Computed values

Q: What does r2SCAN give for AuInHfO5 (P21/c)?
A: The unit cell volume (32 atoms) is 432.0 Å³.

Task: estimate the LDA result for TiTaSi3C5 (P3m1).
Answer: unit cell volume 114.2 Å³ and number of formula units Z 1